KCoO2 in P4/nmm (double counting: following, kelvin: 600) was studied in PBEsol+DMFT at 600 K, where its magnetic-ion contribution to the states at the poorer edge of the DMFT gap (0 if there is no gap or a wide band sets it) equals 81 %.